Calculated properties

Within r²SCAN, Zn3P2S8 (P-3m1, #164) is found to have an electron mass (in the ab plane) of 0.82 m_e and an electron mass (along c) of 2.2 m_e. Within r²SCAN, calcium hexafluoroplatinate(IV) (CaPtF6) (P-31c, #163) is found to have an electron mass (in the ab plane) of 10 m_e and an electron mass (along c) of 3.5 m_e. C12H18Cl4N2OZn (P-1) was studied in r²SCAN+rVV10, where its electron mass (at 7° from b) equals 5.4 m_e, its electron mass (at 18° from the normal to the bc plane) equals 11 m_e and its electron mass (at 4° from the normal to the ab plane) equals 44 m_e. Within r²SCAN, CeO(SeO4) (C2/c) is found to have an electron mass (at 14° from a) of 24 m_e and an electron mass (along b) of 35 m_e.